Calculated properties

* Mg2 O8 Ti3 [P6₃mc, no. 186]: r²SCAN upper bound on the polarization switching barrier 455 meV per atom, polar double-well depth (upper bound) 168 meV per atom, upper bound on the theoretical polarization switching field 761 MV/cm, energy difference ΔE (non-polar reference minus polar structure) 168 meV per atom
* Gd1 La15 O24 [C2, no. 5]: r²SCAN upper bound on the polarization switching barrier 117 meV per atom, polar double-well depth (upper bound) 117 meV per atom, upper bound on the theoretical polarization switching field 39.5 MV/cm, energy difference ΔE (non-polar reference minus polar structure) 117 meV per atom
* Ga7 N8 Sc1 [Cm, no. 8]: r²SCAN upper bound on the polarization switching barrier 315 meV per atom, upper bound on the theoretical polarization switching field 131 MV/cm, energy difference ΔE (non-polar reference minus polar structure) 315 meV per atom
* K6 Mn1 S4 [P6₃mc, no. 186]: r2SCAN+rVV10 upper bound on the polarization switching barrier 71.1 meV per atom, polar double-well depth (upper bound) 71.1 meV per atom, energy difference ΔE (non-polar reference minus polar structure) 71.1 meV per atom